Simulation summary

crystal, space group, functional, colour CIELAB (L*), colour CIELAB (a*), colour CIELAB (b*), colour CIELAB (C*)
Ag₂Ga₃, C2/c, r²SCAN, 89, 1, 1, 2
B₄CaRh₄, P4₂/n, r²SCAN, 75, 0.00, 1, 1